Simulation summary

SrS3 (Aea2); MS1; atomic volume 26.2 Å^3/atom
Nb(110) deposited on ZrO2-terminated BaZrO$_3$(001) (cubic perovskite type); r2SCAN+rVV10; film–substrate separation 2.15 Å